## Ba2CdIn2O6 in C2/m
HISS results
unit cell volume (22 atoms): 385.5 Å³

## Nb2Ga in I4/mmm
r²SCAN results
unit cell volume (6 atoms): 102.8 Å³

## Al2AsSb in P3m1
GGA-PBE results
unit cell volume: 106.9 Å³
number of formula units Z: 1

## KNa2Sb in Fm-3m
GGA-PBEsol results
unit cell volume (16 atoms): 451.9 Å³

## SrAg2In3 in C2/m
r²SCAN results
unit cell volume: 903.6 Å³
number of formula units Z: 6

## GeCr2SiS6 in R3
LDA results
remark: not the ground state
unit cell volume (hexagonal axes): 530.7 Å³
number of formula units Z: 3

## CdMgSTe in P3m1
PET-MAD-S 1.6 (machine-learned potential) results
unit cell volume (4 atoms): 116.1 Å³

## Zr2O in Pnnm
r²SCAN+D3(BJ)-ATM results
unit cell volume (6 atoms): 94.50 Å³

## Au2InBS4 in I-4
optPBE-vdW results
unit cell volume: 330.3 Å³
number of atoms in the cell: 16

## cubic TaC
GGA-PBE results
unit cell volume (8 atoms): 89.83 Å³

## CdI2-type MgI2 in P-3m1
r²SCAN+D3(BJ) results
unit cell volume (Z = 1): 103.1 Å³

## BaSrHf2O6 in P4/mmm
MACE-MPA-0 (machine-learned potential) results
unit cell volume: 145.3 Å³
number of formula units Z: 1

## rock-salt RbBr
optB86b-vdW results
unit cell volume: 322.7 Å³
number of atoms in the cell: 8
volume per atom: 40.34 Å³

## Ge3Sc2Se3Te3 in C2/m
SevenNet-l3i5 (machine-learned potential) results
unit cell volume: 563.5 Å³
number of atoms in the cell: 22

## Li6LaAs3 in R3m
r²SCANh results
unit cell volume (hexagonal axes): 563.1 Å³
number of atoms in the cell: 30

## Pb5SnS5Te in P3m1
r²SCAN results
unit cell volume: 348.3 Å³
number of formula units Z: 1

## Li2O in Pn-3m
PBE+U results
unit cell volume (Z = 2): 72.36 Å³
volume per atom: 12.06 Å³

## TiNiSi-type LaPtSn
r²SCAN+rVV10 results
unit cell volume: 286.0 Å³
number of atoms in the cell: 12

## Li2LuYSe4 in P2/m
WC results
unit cell volume: 175.3 Å³
number of atoms in the cell: 8

## CdHg4Zn3S8 in P3m1
LDA results
unit cell volume: 357.1 Å³
number of formula units Z: 1

## K2Ti2O5 in C2/m
r²SCAN results
unit cell volume: 280.4 Å³
number of atoms in the cell: 18

## La2MoN3 in Immm
r²SCAN results
unit cell volume: 190.2 Å³
number of formula units Z: 2
volume per atom: 15.85 Å³

## Al3CrO6 in P2_1/m
r²SCAN+U results
unit cell volume (Z = 2): 194.4 Å³

## CoPSe in Pbca
SevenNet-0 (machine-learned potential) results
unit cell volume: 357.2 Å³
number of atoms in the cell: 24

## CsRbLi2SSe in Amm2
PET-MAD-S 1.6+D3(BJ) (machine-learned potential) results
unit cell volume: 411.5 Å³
number of formula units Z: 2

## KHg2AlTe4 in P3_121
r²SCAN results
unit cell volume (Z = 3): 871.0 Å³

## Mg3Pd4As4 in P-43m
r²SCAN results
unit cell volume (Z = 1): 209.2 Å³
volume per atom: 19.02 Å³

## Sr4Al5Si6 in Cmc2_1
r²SCAN results
unit cell volume: 1384 Å³
number of formula units Z: 4
volume per atom: 23.06 Å³

## Pr2Co3CuB4 in C222
PET-OMat-S (machine-learned potential) results
unit cell volume: 262.7 Å³
number of formula units Z: 2
volume per atom: 13.14 Å³

## TiN
r²SCAN results
unit cell volume (Z = 4): 76.22 Å³
volume per atom: 9.527 Å³

## Hg2SnBi5 in Cm
LDA results
remark: doubtful: it relaxed to a cell whose proportions differ from the given one's by over 8%
unit cell volume: 445.7 Å³
number of formula units Z: 2

## Ti4SiAl3 in Cmmm
r²SCAN results
unit cell volume (16 atoms): 248.3 Å³